First-principles data

crystal, space group, system, method, remark, result, observed
Mg2Nb2Ir3, R-3m, -, DFT-r2SCAN, -, magnitude of e²qQ/h at the Nb site 86.7 MHz; max. NQR freq. (Nb) 14.4 MHz, -
NbIrPb, F-43m, -, M06, -, calculated VBM–CBM gap 2.0 eV, -
AgAu2Zn6, C2/m, -, DFT-r2SCAN, -, Ag 4d orbital occupancy per atom 9.9; centre of gravity of the occupied Ag 4d states with respect to the Fermi energy -5.52 eV; Au 5d orbital occupancy per atom 9.8; centre of gravity of the occupied Au 5d states with respect to the Fermi energy -5.36 eV; Zn 3d orbital occupancy per atom 10; centre of gravity of the occupied Zn 3d states with respect to the Fermi energy -7.99 eV, -
Ti4SnBiN2, P-6m2, -, DFT-r2SCAN, -, electric field gradient (EFG) V_zz at nitrogen nuclei -0.42 ×10²¹ V/m²; η of the EFG at N 0.00; magnitude of e²qQ/h at the N site 0.208 MHz; max. NQR freq. (N) 0.156 MHz, -
Sr2Ag3InBi4, P-4m2, -, r2SCAN+rVV10, -, ΔE_f -0.3 eV/atom, -
CoNiCu4, P2/m, -, PBEsol+DMFT, -, largest local d moment surviving at long times in the paramagnet 1.167 μB; largest instantaneous d-electron local moment 1.684 μB; mass enhancement factor 2.965, -
BaCaPtSi3, Fmmm, -, DFT-r2SCAN, -, Ba 5p orbital occupancy per atom 6.0; centre of gravity of the occupied Ba 5p states with respect to the Fermi energy -13.17 eV; Pt 5d orbital occupancy per atom 9.2; centre of gravity of the occupied Pt 5d states with respect to the Fermi energy -3.40 eV; Si 3p orbital occupancy per atom 3.3; centre of gravity of the occupied Si 3p states with respect to the Fermi energy -2.99 eV, -
Nb3Ru2Au, P4/mmm, -, DFT-r2SCAN, -, "plasma energy ħω_p 4.95 eV; v_F,rms 4.46 ×10⁵ m/s; ρ_0λ product 9.84 ×10⁻¹⁶ Ω m²; smallest principal plasma frequency 2.87 eV; largest intraband plasma frequency 5.71 eV; product of resistivity and electron mean free path along the most favourable axis 7.40 ×10⁻¹⁶ Ω m²", -
cubic barium tin oxide, Pm-3m, -, DD-r2SCANH with spin-orbit coupling, -, calculated VBM–CBM gap 3.6 eV, band gap 3.1 eV (perovskite)
Bi2Cr3O8, P63mc, -, r2SCAN+U, -, electric field gradient (EFG) V_zz at chromium nuclei 3.78 ×10²¹ V/m²; η of the EFG at Cr 0.98; magnitude of e²qQ/h at the Cr site 13.7 MHz; max. NQR freq. (Cr) 7.88 MHz, -
NiPd5, P4/mmm, "double counting: fixed, bands: pbesol, kelvin: 600", PBEsol+DMFT at 600 K with a fixed double counting, -, "smaller of the magnetic-ion shares of the valence and conduction band edge states in DMFT, taken as 0 when no gap exists or a wide band sets it 0.00 %", -
Ni4PtCu4, I4/mmm, -, r2SCAN with spin–orbit coupling, -, MAE/V 1.33 MJ/m³; MCA energy 0.21 meV per magnetic atom, -
Ag2CdO4, I4_1/a, substitutional N on the O site, DFT-HSE06, -, ε(0/−1) − E_v 2.02 eV; E_c − ε(0/−1) 0.13 eV, -
Sc3Ni4As4, Immm, -, DFT-r2SCAN, -, As 4p orbital occupancy per atom 3.9; centre of gravity of the occupied As 4p states with respect to the Fermi energy -4.64 eV, -
BrCl, Cmcm, -, r2SCAN with spin–orbit coupling, -, intrinsic σ/τ at 900 K 8.3e-05 ×10¹⁸ per Ω m s, -
K4Na2Si6O15, C2/c, "substitutional Ba on the K site, on the 8f position with (x, y, z) = (0.06, 0.13, 0.17)", DFT-HSE06, further charges may be stable, ε(+1/0) − E_v 5.78 eV; E_c − ε(+1/0) 0.21 eV, -